With r2SCAN+U, we obtain for Ag2MoO5 in I41/a a largest altermagnetic splitting between spin-up and spin-down bands of 0.49 eV, a mean altermagnetic spin-splitting energy ⟨ΔE⟩ of 0.128 eV and an altermagnetic (AM) stabilisation energy ΔE = min(E_non-AM) − min(EAM) of 1.4 meV per magnetic atom.